UGeSe (space group I4/mmm) by DFT (r2SCAN) → interband ε2 (0.5 eV) 23, interband ε2 (0.75 eV) 22, interband ε2 (1 eV) 46, interband ε2 (1.25 eV) 27, interband ε2 (1.5 eV) 16, interband ε2 (2 eV) 12
Ga4ZrHf2 (space group I4/mmm) by DFT (r2SCAN) → absorption of a small sphere in water (400 to 700 nm) 11 μm²/μm³, absorption of a small sphere in water (700 to 1350 nm) 6.1 μm²/μm³
Nb4C3P (space group P63/mmc) by DFT (r2SCAN) → plasma frequency 3.67 eV, rms Fermi velocity 5.09 ×10⁵ m/s, resistivity times mean free path 19.3 ×10⁻¹⁶ Ω m², lowest plasma frequency 3.47 eV, highest plasma frequency 3.77 eV, resistivity times mean free path along best axis 18.2 ×10⁻¹⁶ Ω m²
Zn4Cu5Ni (space group P4/mmm) by DFT (r2SCAN) → interband ε2 (0.5 eV) 65, interband ε2 (0.75 eV) 39, interband ε2 (1 eV) 25, interband ε2 (1.25 eV) 20, interband ε2 (1.5 eV) 16, interband ε2 (2 eV) 8.0
GaGeSe3 (space group P-31m), at a temperature of 300 K by r²SCAN+rVV10 → frequency below which heat is carried (50%) 31 cm-1, frequency below which heat is carried (90%) 85 cm-1
Ce5Si3 (space group I4/mcm), Ga at the Si position (10-fold site), 1 out of 12 by DFT (PBEsol) → density of states within about 0.4 eV of the Fermi level 3.320 states/eV per atom, spin polarisation near the Fermi level 34.96 %, net spin moment of the cell 14.18 μB, largest spin moment on one atom 0.566 μB
Cr8Co3NiS16 (space group R3m) by DFT (r2SCAN) → mean Bader charge (Ni) 0.84 e, mean Bader charge (Co) 0.95 e, mean Bader charge (Cr) 1.41 e, mean Bader charge (S) -0.94 e
Ba5P5I3 (space group C2/m) by r²SCAN+rVV10 → elastic constant (C11) 52.2 GPa, elastic constant (C12) 15.3 GPa, elastic constant (C13) 22.2 GPa, elastic constant (C22) 57.0 GPa, elastic constant (C23) 23.4 GPa, elastic constant (C33) 49.0 GPa
ScMg2Ag (space group I4/mmm) by DFT (r2SCAN) → permittivity at 633 nm (ε1) -8.5, permittivity at 633 nm (ε2) 16
Pd3Tl2S2 (space group R-3m) by DFT (r2SCAN) → mean Bader basin volume (Pd) 17.2 Å³, mean Bader basin volume (Tl) 23.1 Å³, mean Bader basin volume (S) 21.8 Å³
CaAg2As2 (space group I4/mmm) by r²SCAN+SOC → density of states within about 0.2 eV of the Fermi level 0.370 states/eV per atom
CoZr3N (space group Cmcm), neutral missing N atom by DFT (r2SCAN) → change of the net moment by a vacancy -0.12 μB